Ca1 P1 Pt3 in P4mm, No. 99 by r2SCAN meta-GGA -> ρ 12.48 g/cm^3, cohesive energy 5.47 eV atom⁻¹, DOS at the Fermi level 0.50 per eV per atom
Mn2 Na3 O5 in P-1, No. 2 by r2SCAN meta-GGA -> ρ 4.18 g/cm^3, energy relative to competing phases 40 meV/atom, cohesive energy 4.37 eV atom⁻¹
P1 S1 V1 in Pmn21, No. 31 by r2SCAN meta-GGA -> ρ 3.82 g/cm^3, cohesive energy 4.42 eV atom⁻¹, DOS at the Fermi level 0.039 per eV per atom
RbBiF6 in Fm-3m by r2SCAN meta-GGA -> ρ 3.08 g/cm^3, energy relative to competing phases 34 meV/atom, cohesive energy 3.40 eV atom⁻¹
Hg4 Pt5 in I4/mmm, No. 139 by r2SCAN meta-GGA -> ρ 18.89 g/cm^3, energy relative to competing phases 116 meV/atom, cohesive energy 3.33 eV atom⁻¹, DOS at the Fermi level 0.36 per eV per atom
Li1 N2 Ta1 in R-3m, No. 166 by r2SCAN+rVV10 -> ρ 8.70 g/cm^3, energy relative to competing phases 49 meV/atom, cohesive energy 6.16 eV atom⁻¹
Ruddlesden-Popper Sr3Cr2O7 by r2SCAN+U -> ρ 5.41 g/cm^3
Ru2 Y1 in Fd-3m, No. 227, treated as non-magnetic by r2SCAN meta-GGA -> ρ 9.14 g/cm^3, cohesive energy 5.86 eV atom⁻¹, DOS at the Fermi level 1.10 per eV per atom
strontium peroxide (SrO2) in P63/mmc, No. 194 by r2SCAN meta-GGA -> ρ 3.99 g/cm^3, energy relative to competing phases 76 meV/atom, cohesive energy 4.50 eV atom⁻¹ [experiment: SrO2 (tetragonal, I4/mmm): density = 4.78 g/cm³ (298 K)]
Ca1 Fe1 H6 Rb2 in Fm-3m, No. 225 by DFT (PBE) -> ρ 3.39 g/cm^3, energy relative to competing phases 183 meV/atom, cohesive energy 2.32 eV atom⁻¹
Au3 K1 Na2 Sb2 in R-3m, No. 166 by r2SCAN meta-GGA -> ρ 7.19 g/cm^3, energy relative to competing phases -8 meV/atom, cohesive energy 2.79 eV atom⁻¹
CsCl-type LiAg in Pm-3m by DFT (PBEsol) -> ρ 6.334 g/cm^3, average nearest-neighbor distance ⟨d_NN⟩ 2.694 angstrom, unit-cell edge length a 3.111 angstrom, Li-site bond length averaged over the 8 nearest neighbours 2.694 angstrom [experiment: density = 5.99 g/cm³ (CsCl type), a = 3.174 Å (cubic)]
Rh2NbGa in Fm-3m by r2SCAN meta-GGA -> ρ 10.23 g/cm^3, cohesive energy 5.60 eV atom⁻¹, DOS at the Fermi level 0.89 per eV per atom
Sn1 Tc1 Ti2 in Fm-3m, No. 225 by r2SCAN meta-GGA -> ρ 7.80 g/cm^3, cohesive energy 5.03 eV atom⁻¹, DOS at the Fermi level 0.80 per eV per atom
Hf2 Na1 S4 in P2/m, No. 10 by r2SCAN+rVV10 -> ρ 5.57 g/cm^3, energy relative to competing phases -5 meV/atom, cohesive energy 5.61 eV atom⁻¹, DOS at the Fermi level 0.30 per eV per atom
Br1 Ca1 F1 Te1 in P21/m, No. 11 by r2SCAN+rVV10 -> ρ 4.60 g/cm^3, energy relative to competing phases 50 meV/atom, cohesive energy 4.22 eV atom⁻¹, DOS at the Fermi level 0.07 per eV per atom
β-lithium aluminide, (001)-plane biaxial strain: +1% by DFT (PBEsol) -> ρ 1.772 g/cm^3, average nearest-neighbor distance ⟨d_NN⟩ 2.744 angstrom, shortest center-to-vertex distance in the Al coordination polyhedron 2.744 angstrom, distance from aluminum to the furthest atom in its first coordination sphere 2.744 angstrom, lattice strain perpendicular to the (001) planes -1.207 % [experiment: unstrained LiAl (δ, cubic, Fd-3m): density = 1.725 g/cm³]
F3 Tl1 Zn1 in Pm-3m, No. 221 by r2SCAN meta-GGA -> ρ 7.75 g/cm^3, energy relative to competing phases -8 meV/atom, cohesive energy 3.59 eV atom⁻¹
Cs1 O2 Sb1 in C2/c, No. 15 by r2SCAN meta-GGA -> ρ 4.94 g/cm^3, cohesive energy 3.86 eV atom⁻¹
Be2 Cl6 Cs1 Li1 in P1, No. 1 by r2SCAN+rVV10 -> ρ 2.65 g/cm^3, energy relative to competing phases 0 meV/atom, cohesive energy 3.77 eV atom⁻¹
lead fluoride (PbF2) in P63mc, No. 186 by r2SCAN meta-GGA -> ρ 8.08 g/cm^3, cohesive energy 4.03 eV atom⁻¹ [experiment: PbF2 (PbCl2 type, Pnma): cohesive energy = 244.2 kcal/mol; PbF2 (phase not stated): density = 8.24 g/cm³ (298 K)]
Ga3 La1 Pd2 in P6/mmm, No. 191 by r2SCAN meta-GGA -> ρ 8.46 g/cm^3, energy relative to competing phases 20 meV/atom, cohesive energy 4.24 eV atom⁻¹, DOS at the Fermi level 0.38 per eV per atom
As4 Cs2 Ga2 Ge1 in Ibam, No. 72 by r2SCAN meta-GGA -> ρ 4.84 g/cm^3, energy relative to competing phases 0 meV/atom, cohesive energy 3.00 eV atom⁻¹
Zr2NbCN2 in I4/mmm by r2SCAN meta-GGA -> ρ 7.37 g/cm^3, energy relative to competing phases 14 meV/atom, cohesive energy 7.33 eV atom⁻¹, DOS at the Fermi level 0.29 per eV per atom